r2SCAN+SOC gives p-type carriers in monoclinic LaBi5O9 [Cm] (remark: The undoped crystal's own electrons and holes change the coefficient by 10 μV/K or more up to 10¹⁸ per cm³ at 900 K, and the second set's often at heavier doping and lower temperature too. Those values hang on the gap, and on giving electrons and holes the same relaxation time. r2SCAN usually makes a gap too narrow. HSE06 gives these bands a gap of 2.06 eV) a 300 K Seebeck coefficient when doped to 1e+18 carriers per cubic centimeter of 704 uV/K, a 300 K Seebeck coefficient when doped to 1e+19 carriers per cubic centimeter of 505 uV/K, a 300 K Seebeck coefficient when doped to 1e+20 carriers per cubic centimeter of 305 uV/K and a 300 K Seebeck coefficient when doped to 1e+21 carriers per cubic centimeter of 90 uV/K.
r2SCAN gives orthorhombic Pt2AlCrO8 [Immm] (at 600 K) a median group velocity of heat-carrying phonons along the direction of highest thermal conductivity of 3.3 km/s and a τ_median of heat carriers along the axis of largest κ of 8.6 ps.
r2SCAN predicts that monoclinic Y2CoNiSn4 [Pm] has a net magnetic moment μ of 0.00 Bohr magnetons per atom.
r2SCAN predicts that the (011) face of orthorhombic ScHf2NiIr2Al3 [Amm2] (a half-occupied layer of Al termination above Ir) has an E_vac − E_F of 4.09 eV.
rMGGAC gives gurimite (Ba3V2O8) an extinction coefficient at 589 nm of 0.000.
r2SCAN gives tetragonal TaW4Si10 [I4/mmm] a volume of 13.6 Å3/atom.
r2SCAN and HSE06 gives triclinic CuTeF6 [P-1] an ε_s of 13.1.
LDA predicts that CsCaH2F [P4/mmm] has a mean clamped-ion dielectric constant of 3.209, a long-wavelength index of refraction (isotropic average) of 1.791 and a double refraction (n_e − n_o) of -0.016.
r2SCAN+rVV10 predicts that a MgWO4(010)/InSe(0001) [P63/mmc] junction has a work of separation W_sep of 0.28 J/m2, a smallest cross-interface atomic separation of 3.17 Å and an interface dipole Δ of -0.04 eV.
r2SCAN predicts that rhombohedral CaGa2SnO6 [R-3] has a mean Bader effective charge Q_B of Ca of 1.65 e, a mean Bader effective charge Q_B of Ga of 1.95 e, a mean Bader effective charge Q_B of Sn of 2.54 e and a mean Bader effective charge Q_B of O of -1.35 e.
r2SCAN predicts that La2RhSi2 [C2/m] has a n(Si 3p) per atom summed over filled states of 2.9 and a mean energy of the filled silicon 3p states measured from the Fermi level of -2.44 eV.
r2SCAN gives monoclinic Ta2Mo2C3 [C2/m] a C a-axis RMS displacement at 298 K of 0.061 Å, a √⟨u_b²⟩ of C at 298 K of 0.058 Å and an rms vibrational amplitude of carbon in the c direction at 298 K of 0.061 Å.
PBEsol predicts that the (110) face of cubic SrCaPtAu [F-43m] (7.6 Å film) (remark: doubtful) has an average DOS within approximately ±0.2 eV of the Fermi level of 0.404 states/eV per atom.
r2SCAN gives the (10-12) surface of CaBi2O6 [P-31m] a γ_surf of 0.94 J/m2.
r2SCAN and r2SCAN+rVV10 predicts that monoclinic SrAg2SnSe2S2 [C2] has a refractive index for light polarized at θ = 53° from z and φ = 0° from x of 2.439, a refractive index for light polarized at θ = 37° from z and φ = 180° from x of 2.684 and a refractive index n_b (E ∥ b) of 2.788.
r2SCAN predicts that a nearest-neighbor S(O)–Vac(O) pair in alpha-quartz SiO2 (remark: S_O–v_O(-2) has rearranged away from the named sites; the host may rearrange around S_O–v_O(-2)) has a (-1/-2) charge transition level above the VBM of 6.94 eV.